Computed values

Calculations on Rb$_{2}$Cu$_{2}$NiF$_{6}$ (space group C2/m) with r²SCAN+U yield a Néel transition temperature of 8.8 K, a magnetic transition temperature from mean-field theory (MFT) of 12 K, an asymptotic Curie temperature of -12 K, a magnon energy bandwidth of 3.1 meV, a highest magnon speed of 2.2 km s⁻¹ and a minimum spin-wave velocity of 1.3 km s⁻¹.
With r2SCAN meta-GGA, we obtain for Na2UZrN4 (space group P2/m) a ΔE$_{f}$ of -1.29 eV per atom.
With r²SCAN+U+rVV10, we obtain for Cs$_{3}$NiCl$_{5}$ (space group P-1) a hole mass m$_{h}$ at 3° off the b-axis of 3.4 m_0, a hole mass along the a-axis of 3.5 m_0 and an effective hole mass along a direction tilted 3° from the normal to the a–b plane of 29 m_0.
With HSE06 hybrid DFT, we obtain for MnFe$_{8}$Pd$_{3}$ (space group Pmmm) a ΔE$_{f}$ of -0.20 eV per atom.
Calculations on Sr$_{2}$LaAgSe$_{4}$ (space group P2/m) with r²SCAN+rVV10 yield a calculated min. direct gap of 1.69 eV.
Calculations on CuNbO$_{3}$F (space group P-1) (bands: r2scan, kelvin: 600) with r²SCAN+DMFT on the frontier bands at 600 K yield an instantaneous local magnetic moment along one axis from DMFT on the frontier bands of 1 Bohr magnetons.
Calculations on KEr(SO$_{4}$)$_{2}$ (potassium erbium bis(sulfate)) (space group P2$_{1}$/c) with r²SCAN shifted to the HSE06 gap yield a refractive index for 589 nm light polarised parallel to the b-axis of 1.63, a n (λ = 589 nm, E nearly ⊥ bc) of 1.64 and an index of refraction at 589 nm for light polarized 10° from the c-axis of 1.66.
With r2SCAN meta-GGA, we obtain for Sr2LaGa11O20 (space group Cm) an energy above the convex hull of 8 meV/atom, an atomisation energy per atom of 5.18 eV per atom and a ρ$_{calc}$ of 5.39 g/cm3.
With r²SCAN+rVV10 with HSE06 band edges, we obtain for a ScPtSb(110) [F-43m]/CuGaSe$_{2}$(110) [I-42d] stack a valence band offset of ScPtSb with respect to CuGaSe$_{2}$ of 0.801 eV and a conduction band offset of ScPtSb with respect to CuGaSe$_{2}$ of 0.215 eV.
Calculations on H$_{i}$ in orthorhombic lanthanum rhodium oxide (at the chemical potential limit most favorable to the defect) with r²SCAN with HSE06 band edges yield a defect formation energy at the valence band maximum (q = +1) of 0.20 eV, a defect formation energy at the valence band maximum (q = 0) of 1.96 eV and a defect formation energy at the valence band maximum (q = -1) of 3.99 eV.
Calculations on Ag4ZnGa (space group Pmm2) with r2SCAN meta-GGA yield an unscreened plasma energy of the conduction electrons of 7.41 eV, a lowest bare plasma energy over all polarisations of 6.72 eV, a position of the lowest plasmon resonance of 9.70 eV, a −ε′/ε″ (633 nm) of 1.1, a solar-weighted absorptance of an optically thick sample of 22 % and a luminous transmittance T$_{lum}$ for a 10 nm thin film of 28 %.
Calculations on (NH$_{4}$)$_{2}$Cd$_{3}$(SO$_{4}$)$_{3}$(OH)$_{2}$·2H$_{2}$O (space group Cmc2$_{1}$) with r²SCAN+rVV10 yield a ⟨V$_{Bader}$⟩(N) of 14.8 Å3, a ⟨V$_{Bader}$⟩(H) of 2.3 Å3, a ⟨V$_{Bader}$⟩(Cd) of 14.5 Å3, a ⟨V$_{Bader}$⟩(S) of 3.5 Å3 and a ⟨V$_{Bader}$⟩(O) of 15.5 Å3.
Calculations on Ba$_{2}$PtAu$_{3}$Sb$_{4}$ (space group P-4m2) with r²SCAN+rVV10 yield an EFG V$_{zz}$ (Ba) of -1.16 ×10²¹ V/m², an asymmetry parameter of the electric field gradient at Ba of 0.49, a magnitude of the Ba quadrupole coupling constant of 6.61 MHz and a position of the highest-frequency peak in the barium NQR spectrum of 3.43 MHz.
With rVV10, we obtain for a sheet of Fe2Ga2S5 (space group P63/mmc) (2 layers) (remark: not the ground state; doubtful: the cells may differ in a second way, such as a distortion that only some of them made, so their differences needn't come from the stated change) a DOS near E$_{F}$ (about ±0.2 eV) of 0.545 states/eV per atom.
Calculations on Ti$_{12}$NiZn$_{3}$ (space group P4/mmm) with r2SCAN meta-GGA yield an EFG V$_{zz}$ (Ni) of 0.35 ×10²¹ V/m², an asymmetry parameter of the electric field gradient at Ni of 0.00, a magnitude of the Ni quadrupole coupling constant of 1.38 MHz and a position of the highest-frequency peak in the nickel NQR spectrum of 0.692 MHz.
With r2SCAN meta-GGA, we obtain for La2TeO6 (space group P212121) (remark: signs depend on the cell's orientation) an ionic Pockels tensor component r$_{63}$^ion of 0.89 pm/V, an ionic Pockels tensor component r$_{52}$^ion of 0.07 pm/V and an ionic Pockels tensor component r$_{41}$^ion of -0.02 pm/V.
With r²SCAN+U, we obtain for MgMn2Ge4O12 (space group C2) a μ$_{0M}$ of 0.41 T.
Calculations on amorphous In$_{0.53}$Ga$_{0.28}$Sn$_{0.12}$Hf$_{0.07}$O$_{1.59}$ with r²SCAN+rVV10 (remark: a learned potential made the glass) yield a volumetric mass density of 6.659 g/cm3, an E-modulus of 117.406 GPa, a mean cation coordination number of 5.426, an average bond distance of 2.081 Å and a formation energy of -1.999 eV per atom.
Calculations on amorphous Si$_{0.59}$Mg$_{0.41}$O$_{1.59}$ with r²SCAN+rVV10 (remark: a learned potential made the glass) yield an optical dielectric constant of 2.48 and a zero-frequency dielectric constant of 6.54.
With r²SCAN+rVV10, we obtain for Cs2SeBr4 (space group I4/mmm) a NN Se–Br separation of 2.62 Å and a NN Cs–Br separation of 3.65 Å.
Calculations on Tl$_{6}$TeO$_{12}$ (space group R-3) with r2SCAN meta-GGA yield a √⟨u_c²⟩ of Tl at 298 K of 0.081 Å, a Tl RMS displacement ⊥ c at 298 K of 0.081 Å, a √⟨u_c²⟩ of Te at 298 K of 0.067 Å, a Te RMS displacement ⊥ c at 298 K of 0.063 Å, a √⟨u_c²⟩ of O at 298 K of 0.089 Å and an O RMS displacement ⊥ c at 298 K of 0.093 Å.
With r²SCAN with HSE06 band edges, we obtain for C$_{O}$ in calcium-ferrite-type CaCo$_{2}$O$_{4}$ (direct coordinates 0.3 0.25 0.85, Wyckoff symbol 4c) (remark: further charges may be stable) a zero-phonon line for hole capture in charge state -1 of 2.63 eV, a Franck-Condon shift d$_{FC}$ for capture of a hole by a center of charge -1 of 0.43 eV, a mean phonon energy ħω for hole capture at q = -1 of 64 meV, a lower bound on the electron–phonon coupling strength (Huang–Rhys S) for hole capture at defect charge -1 of 6.8, a classical activation barrier to radiationless hole capture at a centre of charge -1 of 2.82 eV and an emission peak energy for radiative hole capture in charge state -1 of 2.20 eV.
With r²SCAN + spin-orbit coupling, we obtain for Ca2Cu2ZrS5 (space group C2/m) a valence-band spin splitting of 0.00 meV, a k-linear spin-splitting coefficient of the valence band of 0.00 eV Å, a conduction-band spin splitting of 0.00 meV and a spin-splitting parameter α of the conduction band of 0.00 eV Å.
With DFT (PBEsol), we obtain for Rb$_{2}$Hg$_{2}$SnI$_{4}$ (1 0 1) (space group I4/mmm) (18.8 Å slab) an E$_{vac}$ − E$_{CBM}$ of 4.15 eV.